First-principles data

Crystal; Space group; Functional; Result
half-Heusler LiCdAs; F-43m; r²SCAN+rVV10; "mass density 5.29 g/cm^3; formation energy with respect to competing phases -74 meV per atom; cohesive energy of the solid 2.58 eV per atom"
GaIrMnRu; F-43m; r²SCAN; "mass density 12.82 g/cm^3; formation energy with respect to competing phases -30 meV per atom; cohesive energy of the solid 5.32 eV per atom; density of states at the Fermi level 0.51 per eV per atom"
CuO2Tl; Cmcm; r²SCAN; "mass density 7.35 g/cm^3; formation energy with respect to competing phases 86 meV per atom; cohesive energy of the solid 3.58 eV per atom"
Pt2S3Tl; R-3m; r²SCAN+rVV10; "mass density 8.76 g/cm^3; cohesive energy of the solid 4.49 eV per atom"